Calculated properties

1. NaYSSe (R3m): DFT (PBEsol) C12 26.81 GPa, C13 24.14 GPa, C33 63.38 GPa, C44 25.04 GPa, Poisson's ratio (Voigt–Reuss–Hill average) 0.234, vL (polycrystal) 4.609 km s⁻¹